Simulation summary

Within r2SCAN meta-GGA, the lanthanum silver carbide LaAgC (No. 129) is found to have a unit cell volume of 133.8 Å³ and a number of atoms in the cell of 6. Within r²SCANh, Ti4Sn14IrSbO40 (No. 2) is found to have a unit cell volume of 694.8 Å³, a number of formula units Z of 1 and a volume per atom of 11.58 Å³. Nb2W (I4/mmm) was studied in r2SCAN meta-GGA, where its cell volume V (Z = 2) equals 103.3 Å³ and its volume per atom equals 17.21 Å³. FrAgCuPo2 (No. 119) was studied in DFT (PBEsol), where its cell volume V equals 319.0 Å³, its number of formula units Z equals 2 and its volume per atom equals 31.90 Å³. GeSi3 (No. 5) was studied in GFN1-xTB (tight binding), where its unit cell volume equals 331.9 Å³, its number of formula units Z equals 4 and its volume per atom equals 20.74 Å³. Al3AsP2O12 (No. 5) was studied in DFT (PBEsol), where its unit cell volume equals 482.3 Å³ and its number of formula units Z equals 2. Cu2S (Cmcm) was studied in DFT-LDA, where its volume of the conventional unit cell equals 180.8 Å³ and its number of formula units Z equals 4. Within r2SCAN meta-GGA, La18Mn8AuSb36 (C2) is found to have a unit cell volume (Z = 2) of 3717 Å³. Within DFT (PBE), Cu (Fm-3m) is found to have a volume of the unit cell (4 atoms) of 48.08 Å³ and a volume per atom of 12.02 Å³. Within BEEF-vdW, Ag4Ga3 (I4mm) is found to have a cell volume (14 atoms) of 262.0 Å³. the zirconium titanium tungsten silicide ZrTiWSi2 (No. 65) was studied in HSE03, where its volume of the conventional unit cell equals 315.8 Å³ and its number of formula units Z equals 4. the osmium oxide Os4O5 (No. 63) was studied in DFT (PBEsol), where its cell volume V (Z = 4) equals 431.0 Å³ and its volume per atom equals 11.97 Å³. RuCoNiSi6 (Imm2) was studied in DFT (PBE), where its unit cell volume (Z = 2) equals 247.0 Å³ and its volume per atom equals 13.72 Å³. Ti3Mo2Ru5 intermetallic (No. 123) was studied in r2SCAN meta-GGA, where its conventional cell volume (Z = 1) equals 145.0 Å³. zinc-blende SnC (F-43m) was studied in DFT (PBE), where its unit cell volume (Z = 4) equals 131.0 Å³. Sc4FeRu4Rh (P4/m) was studied in r2SCAN meta-GGA, where its unit-cell volume (10 atoms) equals 156.5 Å³. Within r2SCAN meta-GGA, AgSc2Au intermetallic (No. 225) is found to have a unit-cell volume (Z = 4) of 312.8 Å³. Within r2SCAN meta-GGA, the potassium lead selenide K2Pb2Se3 (No. 12) is found to have a unit-cell volume of 524.5 Å³ and a number of atoms in the cell of 14. Within DFT (PBE), YNiAl intermetallic (No. 189) is found to have a unit cell volume (Z = 3) of 164.7 Å³. Al2MoNi intermetallic (No. 65) was studied in DFT (PBEsol), where its volume of the unit cell equals 106.4 Å³ and its number of atoms in the cell equals 8. Within PBE+U, the europium nickel molybdenum oxide Eu2NiMoO6 (No. 225) is found to have a unit cell volume of 502.4 Å³ and a number of atoms in the cell of 40. Hg2SO4 (No. 13) was studied in BLYP, where its unit cell volume (Z = 2) equals 275.1 Å³ and its volume per atom equals 19.65 Å³. Within DFT (PBE), the barium zirconium titanium oxide Ba2ZrTiO6 (No. 225) is found to have a volume of the unit cell of 563.7 Å³ and a number of formula units Z of 4. Mn2Bi intermetallic (No. 129) was studied in MS-B86bl (remark: not the ground state; doubtful), where its volume of the conventional unit cell equals 117.9 Å³ and its number of formula units Z equals 2. Within DFT (PBE), InBi intermetallic (No. 129) is found to have a volume of the unit cell of 125.2 Å³ and a number of atoms in the cell of 4. W3Ti5Si6Ge2 (Pmm2) was studied in PET-MAD-S 1.6 (machine-learned potential), where its unit cell volume equals 239.6 Å³ and its number of formula units Z equals 1. NbFe6Ir intermetallic (No. 123) was studied in DFT (PBEsol), where its unit cell volume (Z = 1) equals 97.94 Å³. Within SG4, InB4N5 (I-4m2) is found to have a conventional cell volume (Z = 2) of 145.7 Å³. RbFe(CO3)2 (No. 166) was studied in r2SCAN meta-GGA, where its cell volume (hexagonal axes) equals 380.4 Å³ and its number of atoms in the cell equals 30. double perovskite Ca2MnWO6 was studied in r²SCAN+U, where its conventional cell volume (20 atoms) equals 240.8 Å³. Within r²SCAN+D3, BiIBrCl (No. 62) is found to have a volume of the conventional unit cell (Z = 4) of 588.5 Å³. Within r2SCAN meta-GGA, CdZnAlAsSe2 (No. 3) is found to have a volume of the unit cell (12 atoms) of 296.0 Å³.